N12 predicts that LaCoPbN in P4/nmm has a computed band-gap energy of 0.0 eV.

HSE06 hybrid DFT predicts that the sodium beryllium fluoride NaBe2F5 in C2, no. 5 has a computed band-gap energy of 9.1 eV.

HSE06 hybrid DFT predicts that post-aragonite CaCO3 in Pmmn has a computed band-gap energy of 6.3 eV.

r2SCAN meta-GGA predicts that Y5RuRh2 intermetallic in Pbam, no. 55 has a computed band-gap energy of 0.0 eV.

HSE06 hybrid DFT gives the rubidium silver fluoride Rb2AgF6 in I4/mmm, no. 139 a computed band-gap energy of 2.0 eV.

r²SCAN+rVV10 predicts that (H2S)(As4S4) in P-1 (no spin) has a computed band-gap energy of 2.0 eV.

r²SCAN0 predicts that BiAl2AsO6 in P-1, no. 2 has a computed band-gap energy of 5.1 eV.

N12-SX predicts that Na3HF2 in Immm, no. 71 (+1.6% uniaxial strain along [001], other dimensions held) has a computed band-gap energy of 5.9 eV.